Calculated properties

According to r2SCAN, Tl3MgHg2F9 (P-3m1) has an average QTAIM atomic volume of Tl of 27.6 Å^3, an average QTAIM atomic volume of Mg of 4.4 Å^3, an average QTAIM atomic volume of Hg of 16.9 Å^3 and an average QTAIM atomic volume of F of 14.1 Å^3.